{"formula": "PrRuGe", "sg": "P4/nmm", "xc": "PBEsol, harmonic", "vibrational entropy at 298 K by PBEsol [J/(mol K)]": 108.6, "lowest phonon among the waves that double the cell (negative if imaginary) by PBEsol [cm⁻¹]": 31, "highest phonon at Γ without the LO shift by PBEsol [cm⁻¹]": 257, "mean phonon frequency by PBEsol [cm⁻¹]": 150, "zero-point energy by PBEsol [meV per atom]": 28.0, "ratio of the lowest phonon gap's upper edge to its lower (1 if there is no gap) by PBEsol": 1.08}